Simulation summary

AsBrO8Pr4 [P42/m] by r2SCAN -> energy of formation -3.1 eV/atom
Pd2Sb [Cmc21] by SOGGA -> energy of formation -0.5 eV/atom
La3OSn2 [Pnma] by r2SCAN -> energy of formation -1.6 eV/atom
AgTe2Y [P-421m] by r2SCAN+rVV10 -> energy of formation -1.1 eV/atom
Ba6Bi2NSe [P21/c] by r2SCAN+rVV10 -> energy of formation -1.2 eV/atom
Hf4InNb4Zn [Cmmm] by HSE06 -> energy of formation -0.1 eV/atom
Hf2Se6V [C2/m] by r2SCAN+rVV10 -> energy of formation -1.3 eV/atom
TaPt6Cu [P4/mmm] by r2SCAN -> energy of formation -0.5 eV/atom
GeNiPt [F-43m] by vdW-DF-cx (remark: doubtful: it includes the strain energy of another functional's geometry) -> energy of formation -0.2 eV/atom
CdHg2Mg2Te5 [C222] by optB88-vdW (remark: doubtful: it includes the strain energy of another functional's geometry) -> energy of formation -0.5 eV/atom
NiTiSnSe3 [P21/m] by r2SCAN+rVV10 -> energy of formation -0.7 eV/atom
AlNi3Zn2 [Cmmm] by LDA (remark: doubtful: it includes the strain energy of another functional's geometry) -> energy of formation -0.4 eV/atom
Ba2H6Ni [Cmce] by r2SCAN -> energy of formation -0.5 eV/atom
Fe4GeSi [P4/nmm] by r2SCAN -> energy of formation 0.0 eV/atom
AgAs4Ba4Cu2Li [Cm] by PBEsol -> energy of formation -0.7 eV/atom
Mg2PbSnTe4 [Pmm2] by SCAN+rVV10 (remark: doubtful: it includes the strain energy of another functional's geometry) -> energy of formation -0.6 eV/atom
Ag2Bi2O2SSe [P4mm] by rev-vdW-DF2 (remark: doubtful: it includes the strain energy of another functional's geometry) -> energy of formation -0.8 eV/atom
Au2V [C2/m] by MS-B86bl (remark: doubtful: it includes the strain energy of another functional's geometry) -> energy of formation -0.1 eV/atom
AgAuCuZn [F-43m] by LDA -> energy of formation -0.1 eV/atom
Cs2H4TeO6 [C2/c] by r2SCAN+rVV10 -> energy of formation -1.4 eV/atom
AgCuF6Mg [C2/c] by r2SCAN+U -> energy of formation -2.3 eV/atom
O4ScSr2 [I4/mmm] by r2SCAN -> energy of formation -3.0 eV/atom
Mg3S4V [Pm-3m] by r2SCAN -> energy of formation -1.6 eV/atom
AlLa2Zn [Fm-3m] by r2SCAN -> energy of formation -0.4 eV/atom